DFT results

1. tetragonal Mg4TeSe2S(100) (P-4m2), Mg2Se2 termination above Mg2TeS, from the bulk band edges: r2SCAN+rVV10 CBM depth below vacuum 3.2 eV
2. trigonal Sr3HfTi2O9(01-11) (P-3m1), HfTi2O6 termination above Sr3O3, from the bulk band edges: HSE06 CBM depth below vacuum 2.9 eV